Calculated properties

r2SCAN gives anti-CdI2-type Ti2O (under +2.25% shear between [0001] and [1-100]) a mean distance to the closest neighbouring atom of 2.137 Å, a shortest Ti–X distance (X in the first shell) of 2.137 Å and a largest Ti–ligand distance in the first coordination shell of 2.161 Å.

HSE06+D3 gives HfSeH2 in R-3m (-3% biaxial strain in the (0001) plane, other dimensions held) a mean distance to the closest neighbouring atom of 2.146 Å, a shortest Se–X distance (X in the first shell) of 2.610 Å and a largest Se–ligand distance in the first coordination shell of 2.823 Å.

r2SCAN predicts that SnInAu6 in Cmmm (under +2.25% shear between [100] and [010]) has a mean distance to the closest neighbouring atom of 2.802 Å, a shortest Sn–X distance (X in the first shell) of 2.837 Å and a largest Sn–ligand distance in the first coordination shell of 3.013 Å.

r2SCAN predicts that a two-dimensional crystal of Sn2HfTe6 has a mean distance to the closest neighbouring atom of 2.915 Å, a thickness excluding van der Waals radii of 3.508 Å, an a-axis lattice constant of 3.962 Å, a lattice parameter b of 21.97 Å and an average Te-site bond length (3 nearest neighbors) of 2.941 Å.

r2SCAN predicts that BiPd2Ca2(100) in P4/mbm (11.6 Å slab) has a mean distance to the closest neighbouring atom of 2.871 Å, an extent of the slab's atomic coordinates along the surface normal of 10.23 Å and a shortest interatomic distance of 2.758 Å.

r2SCAN predicts that Sn4CuPt3Ba2 in P-4m2 (ε = +4.5% along [001], all other strain components zero) has a mean distance to the closest neighbouring atom of 2.915 Å, a shortest Sn–X distance (X in the first shell) of 2.722 Å and a largest Sn–ligand distance in the first coordination shell of 2.862 Å.

r2SCAN predicts that GaAcSrO4 in I4mm (fixed SrAcAlO4 cell) has a mean distance to the closest neighbouring atom of 2.139 Å and an average Ga-site bond length (5 nearest neighbors) of 1.918 Å.

HSE06 gives a two-dimensional crystal of MgCl2 (biaxial strain ε_∥ = -0.5%) a mean distance to the closest neighbouring atom of 2.498 Å, a thickness excluding van der Waals radii of 2.733 Å, a shortest Cl–X distance (X in the first shell) of 2.498 Å and a largest Cl–ligand distance in the first coordination shell of 2.498 Å.

r2SCAN gives 2H-AlCuO2 (ε = -4.5% along [1-100], all other strain components zero) a mean distance to the closest neighbouring atom of 1.852 Å, a shortest Al–X distance (X in the first shell) of 1.851 Å and a largest Al–ligand distance in the first coordination shell of 1.889 Å.

r2SCAN gives ordered AlAs0.25Sb0.75 in P3m1 (ε = +3% along [0001], all other strain components zero) a mean distance to the closest neighbouring atom of 2.618 Å, a shortest As–X distance (X in the first shell) of 2.524 Å and a largest As–ligand distance in the first coordination shell of 2.586 Å.

r2SCAN predicts that Bi2Au3K2Cs in R-3m (fixed CsRb2Au3Bi2 cell) has a mean distance to the closest neighbouring atom of 3.114 Å and an average K-site bond length (14 nearest neighbors) of 3.865 Å.

r2SCAN predicts that NiIr in Pmmn (fixed IrRh cell) has a mean distance to the closest neighbouring atom of 2.690 Å and an average Ni-site bond length (12 nearest neighbors) of 2.703 Å.

r2SCAN gives ordered CuS0.5Te0.5 in P-4m2 (biaxially strained by +2.4% in the (100) plane, cell otherwise fixed) a mean distance to the closest neighbouring atom of 2.344 Å, a shortest S–X distance (X in the first shell) of 2.261 Å and a largest S–ligand distance in the first coordination shell of 2.263 Å.

r2SCAN predicts that tetragonal Cr2B (ε = +2% along [001], all other strain components zero) has a mean distance to the closest neighbouring atom of 2.181 Å, a shortest B–X distance (X in the first shell) of 2.161 Å and a largest B–ligand distance in the first coordination shell of 2.191 Å.

PBEsol predicts that Ce2O2S in P-3m1 (fixed Sm2O2S cell) has a mean distance to the closest neighbouring atom of 2.419 Å and an average Ce-site bond length (4 nearest neighbors) of 2.312 Å.

r2SCAN gives Al3Pd2Ba in P6/mmm (fixed BaCu2Al3 cell) a mean distance to the closest neighbouring atom of 2.741 Å and an average Pd-site bond length (6 nearest neighbors) of 2.634 Å.

HSE06+D3 gives AgC6F5 in Cmcm (under +2.25% shear between [001] and [100]) a mean distance to the closest neighbouring atom of 1.415 Å, a shortest F–X distance (X in the first shell) of 1.330 Å and a largest F–ligand distance in the first coordination shell of 1.345 Å.

r²SCAN+rVV10 predicts that a sheet of HfMoSn2Se8 in C2/m (2 layers) (remark: not the ground state) has a mean distance to the closest neighbouring atom of 2.620 Å, a thickness excluding van der Waals radii of 9.255 Å and an average interlayer distance d of 6.069 Å.

r2SCAN gives SnAu2SrS4(100) in I222 (6.5 Å slab) a mean distance to the closest neighbouring atom of 2.400 Å, an extent of the slab's atomic coordinates along the surface normal of 6.626 Å and a shortest interatomic distance of 2.286 Å.

r2SCAN predicts that the (110) surface of Ba8CuGa2 in C2/m (10.8 Å film) has a mean distance to the closest neighbouring atom of 3.354 Å, an extent of the slab's atomic coordinates along the surface normal of 12.16 Å and a shortest interatomic distance of 3.223 Å.

r2SCAN gives Sc2AlIn in Fm-3m (on the lattice of Sc2ZnIn) a mean distance to the closest neighbouring atom of 2.985 Å and an average Al-site bond length (8 nearest neighbors) of 2.985 Å.

r2SCAN predicts that the (100) surface of HfNi2Si2 in I4/mmm (3.7 Å film) has a mean distance to the closest neighbouring atom of 2.308 Å, an extent of the slab's atomic coordinates along the surface normal of 2.379 Å and a shortest interatomic distance of 2.216 Å.

PBEsol predicts that Nb3Co2Ge4 in C2/m (fixed Co2Hf3Ge4 cell) has a mean distance to the closest neighbouring atom of 2.440 Å and an average Nb-site bond length (first coordination sphere) of 2.867 Å.

HSE06 predicts that a sheet of Ge2Bi2S5 has a mean distance to the closest neighbouring atom of 2.714 Å, a thickness excluding van der Waals radii of 12.84 Å, an a-axis lattice constant of 3.930 Å and an average S-site bond length (first coordination sphere) of 2.783 Å.

r2SCAN gives IrCr3 in Pm-3n (+3% equibiaxial strain in (001)) (remark: doubtful) a mean distance to the closest neighbouring atom of 2.338 Å and a relative change in the (001) interplanar spacing of -2.349 %.

HSE06 predicts that Pb5CdS5Se in P3m1 (+2% uniaxial strain along [0001], other dimensions held) has a mean distance to the closest neighbouring atom of 2.897 Å, a shortest S–X distance (X in the first shell) of 2.734 Å and a largest S–ligand distance in the first coordination shell of 3.101 Å.

r2SCAN predicts that Ni2PtCo4(11-20) in R3m (6.4 Å slab) has a mean distance to the closest neighbouring atom of 2.376 Å, an extent of the slab's atomic coordinates along the surface normal of 5.469 Å and a shortest interatomic distance of 2.294 Å.

HSE06 gives PtRb2 in Fm-3m (fixed K2Pt cell) a mean distance to the closest neighbouring atom of 3.322 Å and an average Rb-site bond length (4 nearest neighbors) of 3.322 Å.

r2SCAN predicts that the (110) surface of Mg4Ga2N in I41/amd (6.0 Å film) has a mean distance to the closest neighbouring atom of 2.150 Å, an extent of the slab's atomic coordinates along the surface normal of 5.272 Å and a shortest interatomic distance of 1.952 Å.

HSE06 predicts that ordered Y2Ga0.5Al0.5N3 in C2/m (fixed Y4GaScN6 cell) has a mean distance to the closest neighbouring atom of 2.255 Å and an average Al-site bond length (6 nearest neighbors) of 2.237 Å.

r2SCAN gives ordered Ga0.75Al0.25As(11-20) in P3m1 (4.0 Å slab) a mean distance to the closest neighbouring atom of 2.389 Å, an extent of the slab's atomic coordinates along the surface normal of 2.427 Å and a shortest interatomic distance of 2.385 Å.

r2SCAN predicts that AlMnB in C2/m (biaxially strained by +3.6% in the (001) plane, cell otherwise fixed) has a mean distance to the closest neighbouring atom of 2.007 Å, a shortest Al–X distance (X in the first shell) of 2.207 Å and a largest Al–ligand distance in the first coordination shell of 2.207 Å.